Calculated properties

- TiFeAl₅ (space group P4/mmm): r2SCAN total magnetic moment 0.00 μB per formula unit
- Cd₂AuInSe₄ (space group I4̄): r2SCAN+rVV10 total magnetic moment 0.00 μB per formula unit
- Tl₃In₅(OH)₁₆F₈ (space group P1̄): HSE06+D3 total magnetic moment 0.00 μB per formula unit
- potassium manganese fluoride (space group P4/mmm): PBEsol total magnetic moment 0.00 μB per formula unit
- Ni₃Pt₃Al₂ (space group Pmmm): r2SCAN total magnetic moment 1.74 μB per formula unit
- KBaHg₂Sn₂ (space group P3̄m1): r2SCAN (remark: the magnetic order is undecided) total magnetic moment 0.64 μB per formula unit
- Ta₂W₄PdAu (space group Pmma): r2SCAN total magnetic moment 0.00 μB per formula unit
- CuAl₂SiTe₆ (space group P3): r2SCAN+rVV10 total magnetic moment 0.00 μB per formula unit
- BaMnCrO₆ (space group P1): r2SCAN+U (remark: the magnetic order is undecided) total magnetic moment 1.50 μB per formula unit
- HfTa₂IrGe (space group P4/nmm): PBE total magnetic moment 0.00 μB per formula unit
- pyrochlore Pb₂Ho₂O₇: r2SCAN (remark: 4f moments left out) total magnetic moment 0.00 μB per formula unit
- C₄H₈Cl₃MoO₂ (space group P1̄): r2SCAN+rVV10 total magnetic moment 0.00 μB per formula unit
- olivine-type calcium thiosilicate: r2SCAN total magnetic moment 0.00 μB per formula unit
- Na₂SrGeO₄ (space group Cmc2₁): r2SCAN total magnetic moment 0.00 μB per formula unit
- SrTl₂In₂ (space group I4/mmm): r2SCAN total magnetic moment 0.00 μB per formula unit
- Y₂CoPd₃ (space group R3̄m): TASK (remark: another spin order may be lower) total magnetic moment 1.16 μB per formula unit